Crystal, Space group, Case, Theory, Remark, Result
CdPt2Fe, "P4/mmm, #123", -, LDA, -, orbital moment of the most magnetic element 0.090 μB
NbBiSr2O6, "C2/m, #12", on the lattice of Ba2BiNbO6, DD-RSH-CAM, -, computed band gap 3.82 eV
RuFeSr4O8, "Cmmm, #65", at 600 K, r2SCAN+U, -, frequency below which heat is carried in 100 nm grains (50%) 74 cm-1; frequency below which heat is carried in 100 nm grains (90%) 347 cm-1
TiMnRuSb, F-43m, -, r²SCAN, -, net magnetic moment 0.00 μB per atom
ZrNi2P2, I4/mmm, -1% biaxial strain in the (100) plane, r²SCAN, without LO-TO splitting, highest zone-center phonon frequency 472 cm⁻¹
AgCuAl2S4, I-42m, (105) surface, r²SCAN, -, surface energy 0.58 J/m²
YB2/Si(110), -, -, r²SCAN, -, interface energy 1.07 J/m²
Ga2Pt3Rh, "Pmc2_1, #26", -, r²SCAN, -, interband ε2 (0.5 eV) 75; interband ε2 (0.75 eV) 50; interband ε2 (1 eV) 44; interband ε2 (1.25 eV) 33; interband ε2 (1.5 eV) 35; interband ε2 (2 eV) 24
Mg2ZnSeS2, Cmc21, "Se vacancy, in the growth that favours it most", r2SCAN with HSE06 band edges, -, formation energy with Fermi level at valence band top (charge +2) -1.61 eV; formation energy with Fermi level at valence band top (charge +1) 0.62 eV; formation energy with Fermi level at valence band top (charge 0) 2.48 eV; formation energy with Fermi level at valence band top (charge -1) 6.07 eV; formation energy with Fermi level at valence band top (charge -2) 9.80 eV
Al4Ga3CuLa2, "P-4m2, #115", -, r²SCAN, -, permittivity at 633 nm (ε1) -2.0; permittivity at 633 nm (ε2) 28
Mo3N2, "R-3m, #166", -, "r2SCAN+DMFT at 600 K with a fixed double counting, paramagnetic", -, "paramagnet's gap by DMFT 0.0 eV; mass enhancement by DMFT 1.12; electronic heat capacity coefficient γ by DMFT, per formula unit 6.8 mJ/(mol K²); largest instantaneous local moment along one axis by DMFT 1.72 μB; paramagnet's largest lasting local moment along one axis by DMFT 0.09 μB"
Zn2Pd5As, "Pbam, #55", -, r²SCAN, -, interband ε2 (0.5 eV) 57; interband ε2 (0.75 eV) 73; interband ε2 (1 eV) 45; interband ε2 (1.25 eV) 28; interband ε2 (1.5 eV) 30; interband ε2 (2 eV) 21
Ru3NiNb8, "C2/m, #12", -, PBEsol, doubtful: it relaxed to a cell whose proportions differ from the given one's by over 8%, longitudinal speed of sound in a polycrystal 5.400 km/s; transverse speed of sound in a polycrystal 2.095 km/s; elastic Debye temperature 280.4 K
ZrHf4S5Se5, "P3m1, #156", -, r²SCAN, -, hole mass (harmonic mean over directions) 0.285 m_e
Sr4Zn3, R-3m, -, r²SCAN, -, energy above hull 64 meV/atom; cohesive energy 1.76 eV/atom; density 3.85 g/cm³
Cu2ZnSiSe4, I-42m, -, r²SCAN, -, largest shear thickness coupling k2 0.0 %; largest clamped film e31f 0.02 C/m²; largest harvesting figure 0 GPa
Pnma Li3PO4(100) on P212121 Ag2GeO3(011), -, -, r2SCAN+rVV10 with HSE06 band edges, -, valence offset (film less substrate) -1.59 eV; conduction offset (film less substrate) 5.13 eV
MgO, Fm-3m, B on Mg's site next to N on O's site, r²SCAN, B_Mg–N_O(+4) has rearranged away from the named sites; B_Mg–N_O(+4) may not be converged, transition level above valence band (+4/0) 0.45 eV
Pt4Pd5V4, "I4/m, #87", -, r²SCAN, -, net magnetic moment 0.00 μB per atom
Nb3Br8, R-3m, -, HSEsol, in its own antiferromagnetic order, net magnetic moment 0.00 μB per atom
La6Sb2AsSe3, C2/m, -, r2SCAN+rVV10, -, "electrons per atom (filled shells, La 5d) 2.0; electrons per atom (filled shells, La 4f) 0.2; band centre from the Fermi level (filled shells, La 4f) -2.18 eV; electrons per atom (filled shells, Sb 5s) 1.4; band centre from the Fermi level (filled shells, Sb 5s) -9.22 eV; electrons per atom (filled shells, Sb 5p) 3.7"
AlCo6Ti5, "Immm, #71", -, r2SCAN+SOC, -, magnetic anisotropy constant 0.020 MJ/m³; magnetic anisotropy energy 0.0032 meV per magnetic atom; magnetic anisotropy field 0.14 T; magnetic hardness parameter 0.44; bound on the energy product 24 kJ/m³; spin magnetisation 0.36 T
GaYSr2S5, "Cmc2_1, #36", at 600 K, r²SCAN, -, median free path (heat carriers) 10 nm; median speed (heat carriers) 2.3 km/s; median lifetime (heat carriers) 3.9 ps
anatase TiO2, -, "boron interstitial migration, +3 charge state", CCSD(T) embedded in RPA+, this method missed its lab check, migration barrier (in all three dimensions) 1.35 eV
Ir3NiY2Si4, "P-4m2, #115", -, r²SCAN, -, states at the Fermi level 0.48 per eV per atom
PbAcO2F, P21/m, -, r²SCAN, -, field gradient Vzz (Pb) -19.8 ×10²¹ V/m²; field gradient's asymmetry (Pb) 0.23; field gradient Vzz (Ac) 19.6 ×10²¹ V/m²; field gradient's asymmetry (Ac) 0.15; field gradient Vzz (F) -0.46 ×10²¹ V/m²; field gradient's asymmetry (F) 0.09
CaBiO3, P21/c, holes, r2SCAN+SOC, "The undoped crystal's own electrons and holes change the coefficient by 10 μV/K or more up to 10¹⁹ per cm³ at 900 K, and the second set's often at heavier doping and lower temperature too. Those values hang on the gap, and on giving electrons and holes the same relaxation time. r2SCAN usually makes a gap too narrow. HSE06 gives these bands a gap of 1.44 eV", Seebeck coefficient at 900 K (doping 1e+18 per cm³) 198 μV/K; Seebeck coefficient at 900 K (doping 1e+19 per cm³) 521 μV/K; Seebeck coefficient at 900 K (doping 1e+20 per cm³) 338 μV/K; Seebeck coefficient at 900 K (doping 1e+21 per cm³) 144 μV/K
Y5Ni2Ag, I4/mcm, -, r²SCAN, elastically unstable, density 5.78 g/cm³
TiAlN2, "P4/mmm, #123", -, r²SCAN, -, highest phonon energy 87 meV
CoBiTeO6, "P-31c, #163", at 600 K, r2SCAN+U, -, lattice thermal conductivity (a) 4.6 W/(m K); lattice thermal conductivity (b) 4.6 W/(m K); lattice thermal conductivity (c) 3.2 W/(m K)
delafossite AlCuO2, "R-3m, #166", carbon dopant on an oxygen site (C(O)), r2SCAN with HSE06 band edges, -, emission width at 300 K (hole capture at charge -1) 0.49 eV
WTbB4, "Pbam, #55", -, r²SCAN, without LO-TO splitting, highest zone-center phonon frequency 872 cm⁻¹